compound & space group & system & theory & remark & result \\
\hline
Mg2CuAg5 intermetallic & #55 & - & DFT (r2SCAN) & - & energy above hull (E_hull) 41 meV atom⁻¹; crystal binding energy relative to isolated atoms 2.79 eV per atom; DOS(E_F) 0.30 per eV per atom; bare Sommerfeld coefficient 5.60 mJ/(mol K²); mass per unit volume 8.09 g/cm^3 \\
PTeZr2 & #194 & - & DFT (r2SCAN) & - & energy above hull (E_hull) 0.0 meV atom⁻¹; crystal binding energy relative to isolated atoms 5.63 eV per atom; DOS(E_F) 0.38 per eV per atom; bare Sommerfeld coefficient 3.60 mJ/(mol K²); mass per unit volume 6.55 g/cm^3; ΔE_f with SOC -1.370 eV per atom \\
nickel-tungsten metallic glass (70 at.% Ni and 30 at.% W) & - & - & DFT (r2SCAN) & a learned potential made the glass; some cells are partly ordered & Fermi-level density of states 0.87 per eV per atom; bare electronic specific heat coefficient 2.5 ×10⁻⁴ k_B/K per atom \\
ZrRhIn intermetallic & #38 & - & PBEsol+DMFT & - & Sommerfeld coefficient γ 6.084 mJ/(mol K²) \\
1T''-VTe2 & C2/m & - & PBEsol+DMFT & - & Sommerfeld coefficient γ 9.471 mJ/(mol K²) \\
Mn4SbSe8 & #166 & - & DFT (r2SCAN) & - & energy above hull (E_hull) 52 meV atom⁻¹; crystal binding energy relative to isolated atoms 3.35 eV per atom; DOS(E_F) 0.28 per eV per atom; bare Sommerfeld coefficient 8.6 mJ/(mol K²); mass per unit volume 5.21 g/cm^3; ΔE_f with SOC -0.608 eV per atom \\
Rh6PtZn intermetallic & #12 & - & DFT (r2SCAN) & - & energy above hull (E_hull) 51 meV atom⁻¹; crystal binding energy relative to isolated atoms 5.08 eV per atom; DOS(E_F) 1.09 per eV per atom; bare Sommerfeld coefficient 20.48 mJ/(mol K²); mass per unit volume 13.14 g/cm^3; ΔE_f with SOC -0.110 eV per atom \\
cobalt mononitride (CoN) & #216 & under an applied pressure of 9 GPa & PBEsol+DMFT & - & Sommerfeld coefficient γ 4.766 mJ/(mol K²) \\
CsGaS3 & P21/c & - & r²SCAN+rVV10 & - & lattice vibrational entropy at 50 K 36.0 J/(mol K); lattice vibrational entropy at 100 K 78.0 J/(mol K); lattice vibrational entropy at 200 K 140.0 J/(mol K); lattice vibrational entropy at 298 K 183.0 J/(mol K); lattice vibrational entropy at 600 K 265.5 J/(mol K); lattice vibrational entropy at 1000 K 328.5 J/(mol K) \\
barium monogermanide (BaGe) & #63 & - & DFT (r2SCAN) & - & energy above hull (E_hull) 0.0 meV atom⁻¹; crystal binding energy relative to isolated atoms 3.68 eV per atom; DOS(E_F) 0.23 per eV per atom; bare Sommerfeld coefficient 1.06 mJ/(mol K²); mass per unit volume 5.27 g/cm^3 \\
iron palladium telluride (FePdTe4) & #10 & - & r²SCAN+rVV10 & - & energy above hull (E_hull) 42 meV atom⁻¹; crystal binding energy relative to isolated atoms 3.41 eV per atom; DOS(E_F) 0.59 per eV per atom; bare Sommerfeld coefficient 8.34 mJ/(mol K²); mass per unit volume 7.58 g/cm^3; ΔE_f with SOC -0.182 eV per atom \\
strontium palladium oxide (SrPd3O6) & #65 & - & DFT (r2SCAN) & - & energy above hull (E_hull) 0.0 meV atom⁻¹; crystal binding energy relative to isolated atoms 4.21 eV per atom; DOS(E_F) 0.07 per eV per atom; bare Sommerfeld coefficient 1.7 mJ/(mol K²); mass per unit volume 6.89 g/cm^3 \\